{"compound": "KTb(C2O4)(SO4)·H2O", "space_group": "P21/c, No. 14", "method": "r2SCAN+rVV10", "remark": "4f levels left out", "convex hull distance ΔE_hull [meV/atom]": 15, "theoretical density [g/cm³]": 3.61}
{"compound": "scheelite-type SrZnF4", "method": "r2SCAN", "convex hull distance ΔE_hull [meV/atom]": 17, "E_coh [eV per atom]": 4.53, "theoretical density [g/cm³]": 4.41}
{"compound": "Rb3KF6", "space_group": "C2/m, No. 12", "method": "r2SCAN", "convex hull distance ΔE_hull [meV/atom]": 75, "E_coh [eV per atom]": 3.14, "theoretical density [g/cm³]": 2.99}
{"compound": "K2TeSe2", "space_group": "Cmc21, No. 36", "method": "r2SCAN+rVV10", "convex hull distance ΔE_hull [meV/atom]": 0.0, "E_coh [eV per atom]": 2.93, "theoretical density [g/cm³]": 3.86, "formation energy E_f calculated with spin–orbit coupling (SOC) [eV per atom]": -0.975}
{"compound": "Sm2OSeF2", "space_group": "P63/m", "method": "r2SCAN", "remark": "4f levels left out", "convex hull distance ΔE_hull [meV/atom]": 0.0, "theoretical density [g/cm³]": 7.04}
{"compound": "BaAgAsSe3", "space_group": "C2/m, No. 12", "method": "r2SCAN+rVV10", "convex hull distance ΔE_hull [meV/atom]": 78, "E_coh [eV per atom]": 3.63, "theoretical density [g/cm³]": 5.53}
{"compound": "Cs2KTlO3", "space_group": "C2/m, No. 12", "method": "r2SCAN+rVV10", "convex hull distance ΔE_hull [meV/atom]": 23, "E_coh [eV per atom]": 3.18, "theoretical density [g/cm³]": 5.70, "formation energy E_f calculated with spin–orbit coupling (SOC) [eV per atom]": -1.261}
{"compound": "WMoSe3S", "space_group": "P3m1", "method": "r2SCAN+rVV10", "convex hull distance ΔE_hull [meV/atom]": 26, "E_coh [eV per atom]": 5.00, "theoretical density [g/cm³]": 7.60, "formation energy E_f calculated with spin–orbit coupling (SOC) [eV per atom]": -0.721}
{"compound": "AmMoO5", "space_group": "P21/c, No. 14", "method": "r2SCAN", "convex hull distance ΔE_hull [meV/atom]": 43, "E_coh [eV per atom]": 5.62, "theoretical density [g/cm³]": 7.00, "formation energy E_f calculated with spin–orbit coupling (SOC) [eV per atom]": -2.511}
{"compound": "BiZnO2F", "space_group": "P4mm, No. 99", "method": "r2SCAN", "convex hull distance ΔE_hull [meV/atom]": 27, "E_coh [eV per atom]": 3.86, "theoretical density [g/cm³]": 7.47, "formation energy E_f calculated with spin–orbit coupling (SOC) [eV per atom]": -1.709}
{"compound": "Rb2CdNiCl6", "space_group": "R-3m, No. 166", "method": "r2SCAN+U+rVV10", "convex hull distance ΔE_hull [meV/atom]": 28, "theoretical density [g/cm³]": 3.58}
{"compound": "K3Mn2Cl7", "space_group": "I4/mmm, No. 139", "observed": "density = 2.47 g/cm³ (K3Mn2Cl7 type, tetragonal, X-ray density)", "method": "r2SCAN+U+rVV10", "convex hull distance ΔE_hull [meV/atom]": 19, "theoretical density [g/cm³]": 2.50}
{"compound": "CsYFe2Cl8", "space_group": "P-1, No. 2", "method": "r2SCAN+U+rVV10", "convex hull distance ΔE_hull [meV/atom]": 76, "theoretical density [g/cm³]": 3.11}
{"compound": "Na3PrPm2S6", "space_group": "C2/m, No. 12", "method": "r2SCAN", "remark": "4f levels left out", "convex hull distance ΔE_hull [meV/atom]": 1, "theoretical density [g/cm³]": 3.93}
{"compound": "Mn3(AsO4)2", "space_group": "P21/c, No. 14", "method": "r2SCAN+U", "convex hull distance ΔE_hull [meV/atom]": 0.0, "theoretical density [g/cm³]": 4.32}
{"compound": "C17H15BrO2", "space_group": "P21", "method": "r2SCAN+rVV10", "convex hull distance ΔE_hull [meV/atom]": 203, "E_coh [eV per atom]": 5.05, "theoretical density [g/cm³]": 1.65}